Simulation summary

Ca3Pt2Zn9 (Immm, No. 71)
functional: DFT-r2SCAN
Ca 3d contribution to N(EF) in states per eV per Ca atom: 0.52
Pt 5d contribution to N(EF) in states per eV per Pt atom: 0.20
Zn 3d contribution to N(EF) in states per eV per Zn atom: 0.007

ScMg2Pd9 (P4/mmm, No. 123)
functional: DFT-r2SCAN
Sc 3d contribution to N(EF) in states per eV per Sc atom: 0.64
Pd 4d contribution to N(EF) in states per eV per Pd atom: 0.92

Ni5Rh5Ir2 (C2/m, No. 12)
functional: DFT-r2SCAN
Ni 3d contribution to N(EF) in states per eV per Ni atom: 1.20
Rh 4d contribution to N(EF) in states per eV per Rh atom: 1.27
Ir 5d contribution to N(EF) in states per eV per Ir atom: 1.32

TlSn5Br12 (C2/m, No. 12)
functional: r2SCAN+rVV10
Tl 6s contribution to N(EF) in states per eV per Tl atom: 0.012
Tl 6p contribution to N(EF) in states per eV per Tl atom: 0.010
Sn 5s contribution to N(EF) in states per eV per Sn atom: 0.34
Sn 5p contribution to N(EF) in states per eV per Sn atom: 0.005
Br 4p contribution to N(EF) in states per eV per Br atom: 0.30

SrAgAuZn2 (Imm2, No. 44)
functional: DFT-r2SCAN
Sr 4d contribution to N(EF) in states per eV per Sr atom: 0.49
Ag 4d contribution to N(EF) in states per eV per Ag atom: 0.034
Au 5d contribution to N(EF) in states per eV per Au atom: 0.043
Zn 3d contribution to N(EF) in states per eV per Zn atom: 0.005

Ag2SeBr5 (Cmcm, No. 63)
functional: r2SCAN+rVV10
Ag 4d contribution to N(EF) in states per eV per Ag atom: 0.004
Se 4p contribution to N(EF) in states per eV per Se atom: 0.25
Br 4p contribution to N(EF) in states per eV per Br atom: 0.046

BaPt2InSn (P2_1/m, No. 11)
functional: DFT-r2SCAN
Ba 5d contribution to N(EF) in states per eV per Ba atom: 0.61
Pt 5d contribution to N(EF) in states per eV per Pt atom: 0.27
In 5s contribution to N(EF) in states per eV per In atom: 0.053
In 5p contribution to N(EF) in states per eV per In atom: 0.73
Sn 5s contribution to N(EF) in states per eV per Sn atom: 0.068
Sn 5p contribution to N(EF) in states per eV per Sn atom: 0.56

La2Cu2Si (Cmmm, No. 65)
functional: DFT-r2SCAN
La 5d contribution to N(EF) in states per eV per La atom: 0.81
La 4f contribution to N(EF) in states per eV per La atom: 0.088
Cu 3d contribution to N(EF) in states per eV per Cu atom: 0.084
Si 3p contribution to N(EF) in states per eV per Si atom: 0.45